crystal	space group	case	method	result
BeS2Zn	P3m1	-	rSCAN	E_form -1.08 eV/atom
As2CuSc	P4/nmm	wavelength: 1550, thickness: 10	PBEsol	b* component in CIE L*a*b* color space 0.00; C*ab 2; solar-weighted absorptance of a planar surface 40 %; visible light transmittance of a film 10 nm thick 23 %; width of the spectral range with hyperbolic behavior 0.27 eV; variation of reflectance R with polarisation at 1550 nm 37 points